Simulation summary

- ScBN2 (P3m1): MACE-MPA-0 (machine-learned potential) volume of the conventional unit cell 39.90 Å³, number of formula units Z 1
- tetragonal lutetium nickel borocarbide (I4/mmm, #139): PET-OMat-S (machine-learned potential) unit cell volume 126.3 Å³, number of atoms in the cell 12
- tetragonal OsLaSi (P4/nmm, #129): r2SCAN+rVV10 cell volume V 128.5 Å³, number of atoms in the cell 6
- α-tungstic oxide (P4/ncc, #130): PET-MAD-S 1.6 (machine-learned potential) unit cell volume 217.7 Å³, number of formula units Z 4
- orthorhombic CoMgF4 (Cmmm, #65): PET-OMat-S (machine-learned potential) unit cell volume 140.9 Å³, number of formula units Z 2
- pyrochlore iridate Y2Ir2O7: r2SCAN cell volume 1050 Å³, number of atoms in the cell 88
- trigonal MgRbSbI6 (P312, #149): PBEsol conventional cell volume 403.7 Å³, number of atoms in the cell 9
- tetragonal AgCaPO4 (I-4, #82): MACE-MPA-0 (machine-learned potential) unit cell volume (Z = 2) 242.7 Å³
- hexagonal CuRuNb (P63/mmc, #194): LDA cell volume V 82.17 Å³, number of formula units Z 2
- tetragonal dinickel boride (I4/mcm, #140): PBE unit cell volume 105.5 Å³, number of formula units Z 4, volume per atom 8.794 Å³
- tetragonal CuTi3 (P4/mmm, #123): r2SCAN volume of the unit cell 62.72 Å³, number of atoms in the cell 4
- cubic Na2CsP (Fm-3m, #225): OFR2 unit cell volume (Z = 4) 421.1 Å³, volume per atom 26.32 Å³
- cubic GaRh2Mg (Fm-3m, #225): WC cell volume V (16 atoms) 223.1 Å³
- tetragonal Mg3STe2 (I-4m2, #119): PBE unit cell volume (Z = 2) 361.7 Å³
- tetragonal GaCuTa4 (I422, #97): PBEsol cell volume (Z = 2) 193.1 Å³, volume per atom 16.09 Å³
- tetragonal TaK2SbO6 (P4/mmm, #123): PBE cell volume 130.2 Å³, number of atoms in the cell 10
- Fe4GaB4 (Immm): r2SCAN conventional cell volume (18 atoms) 156.1 Å³
- body-centered cubic rubidium: r2SCAN unit cell volume 186.6 Å³, number of atoms in the cell 2, volume per atom 93.30 Å³
- tetragonal CuLa4Mg (P4/mmm, #123): r2SCAN+D4 volume of the unit cell (6 atoms) 179.1 Å³
- rhombohedral Al3Ga2P5 (R3m, #160): PET-MAD-S 1.6 (machine-learned potential) cell volume (hexagonal axes) 612.3 Å³, number of atoms in the cell 30
- VNiRhGa (F-43m): r2SCAN unit-cell volume 207.2 Å³, number of formula units Z 4
- MnFe2Co (R-3m): MACE-MPA-0 (machine-learned potential) unit-cell volume (hexagonal axes, Z = 3) 133.9 Å³
- cubic Sc4GeSe3 (Pm-3m, #221): r2SCAN+rVV10 unit cell volume 162.0 Å³, number of atoms in the cell 8
- tetragonal AlZn2LiTe4 (I-42m, #121): r2SCAN unit cell volume 466.9 Å³, number of formula units Z 2
- rhombohedral ZnSmAsO (R-3m, #166): HSEsol conventional cell volume (hexagonal axes) 425.8 Å³, number of atoms in the cell 24, volume per atom 17.74 Å³
- trigonal WPbSrO6 (P312, #149): PBEsol volume of the unit cell 135.6 Å³, number of formula units Z 1
- orthorhombic TiGeSi (F222, #22): PET-OMat-S (machine-learned potential) conventional cell volume (Z = 8) 363.9 Å³
- NiAs-type titanium arsenide: PBEsol unit cell volume (Z = 2) 68.59 Å³
- orthorhombic strontium lanthanum gallate (Cmcm, #63): r2SCAN cell volume 373.2 Å³, number of formula units Z 4
- tetragonal GaCoFe5Ge (P4/mmm, #123): r2SCAN volume of the conventional unit cell 97.52 Å³, number of formula units Z 1
- monoclinic Zn3CdMg2O6 (Cm, #8): PBEsol unit cell volume 299.6 Å³, number of formula units Z 2
- monoclinic Mg2LaI7 (P21/m, #11): HSE06+D3 volume of the unit cell 699.2 Å³, number of atoms in the cell 20, volume per atom 34.96 Å³